Simulation summary

r2SCAN run on Fr2AgIrF6 (space group Fm-3m, cubic) finished: unit-cell volume (40 atoms) = 726.4 Å³
LDA run on AgNCO (space group Cmcm) finished: unit-cell volume = 214.8 Å³, number of formula units Z = 4, volume per atom = 13.43 Å³
PBEsol run on Ce3SnO8 (space group Pm-3m) finished: unit-cell volume (Z = 1) = 152.2 Å³
PBE+U run on Na2Co2O3 (space group P21/c, monoclinic) finished: unit-cell volume = 183.7 Å³, number of formula units Z = 2
MACE-MPA-0 (machine-learned potential) run on Mg9Zn2CdO12 (space group C2/m, monoclinic) finished: unit-cell volume = 483.5 Å³, number of atoms in the cell = 48
r2SCAN+rVV10 run on Rb2K5Br7 (space group Immm, orthorhombic) finished: unit-cell volume (56 atoms) = 2181 Å³
PBEsol run on InAl (space group Cmcm) finished: unit-cell volume = 168.9 Å³, number of formula units Z = 4
PBE run on YCrB2 (space group P63/mmc, hexagonal) finished: unit-cell volume (8 atoms) = 105.8 Å³
HSE06 run on Rb2PdOSe (space group Imm2) finished: unit-cell volume (Z = 2) = 242.4 Å³
SevenNet-0 (machine-learned potential) run on Ti6ZnGa (space group Pm-3, cubic) finished: unit-cell volume = 129.3 Å³, number of atoms in the cell = 8, volume per atom = 16.16 Å³
r2SCAN run on La2OSeF2 (space group R-3m) finished: unit-cell volume (hexagonal axes) = 664.6 Å³, number of atoms in the cell = 36
Vashishta (force field) run on β-tridymite SiO2 (space group P63/mmc) finished: unit-cell volume (Z = 4) = 205.7 Å³
r2SCAN run on ScFe2Al4 (space group I4/mmm, tetragonal) finished: unit-cell volume (14 atoms) = 208.2 Å³
LDA run on InAlSbAs (space group P3m1) finished: unit-cell volume = 111.2 Å³, number of formula units Z = 1, volume per atom = 27.79 Å³
r2SCAN run on Pd2PtSi (space group Fmmm) finished: unit-cell volume (32 atoms) = 463.0 Å³
PBEsol run on TaIrZn (space group Imm2) finished: unit-cell volume = 89.39 Å³, number of formula units Z = 2
r2SCAN run on CaMg3Zn2P4 (space group P-3m1, trigonal) finished: unit-cell volume (Z = 1) = 190.9 Å³
r2SCAN+rVV10 run on CaLa2ScTe4 (space group P2/m, monoclinic) finished: unit-cell volume (Z = 1) = 246.7 Å³, volume per atom = 30.84 Å³
r2SCAN+U run on Cu3ZnW4O16 (space group P1, triclinic) finished: unit-cell volume = 266.2 Å³, number of formula units Z = 1
r2SCAN+U run on CoMn2O5 (space group P-1) finished: unit-cell volume = 168.2 Å³, number of atoms in the cell = 16, volume per atom = 10.51 Å³
PBEsol run on InBiS2 (space group P2/c, monoclinic) finished: unit-cell volume (Z = 2) = 201.5 Å³
r2SCAN run on Ag2CdSiS3Te (space group Cm) finished: unit-cell volume (16 atoms) = 386.7 Å³
r2SCAN+D4 run on ZnGa2O4 (space group Imma, orthorhombic) finished: unit-cell volume = 284.8 Å³, number of formula units Z = 4
PBEsol run on Hf2W7 (space group P-3m1, trigonal) finished: unit-cell volume = 148.2 Å³, number of formula units Z = 1
PET-OMat-S (machine-learned potential) run on Cd3MgS2Se2 (space group C2/m, monoclinic) finished: unit-cell volume = 345.3 Å³, number of formula units Z = 2, volume per atom = 21.58 Å³
CHGNet 0.3.0 (machine-learned potential) run on Sn2SSe (space group Pmm2, orthorhombic) finished: unit-cell volume = 106.3 Å³, number of formula units Z = 1
r2SCAN+rVV10 run on Na3NbO4 (space group C2/c) finished: unit-cell volume = 755.8 Å³, number of atoms in the cell = 64, volume per atom = 11.81 Å³
PBEsol run on InAl3P3As (space group P3m1) finished: unit-cell volume = 177.8 Å³, number of atoms in the cell = 8
r2SCAN run on Li4PtCdGe2 (space group R3m) finished: unit-cell volume (hexagonal axes, 24 atoms) = 358.8 Å³
EAM (force field) run on MgAu2Al (space group P63/mmc) finished: unit-cell volume = 154.4 Å³, number of atoms in the cell = 8
HSE06 run on Mg2TaPt3 (space group P4/mmm, tetragonal) finished: unit-cell volume (Z = 1) = 94.16 Å³
r2SCAN run on LaC8 (space group P6/mmm, hexagonal) finished: unit-cell volume = 101.6 Å³, number of atoms in the cell = 9, volume per atom = 11.29 Å³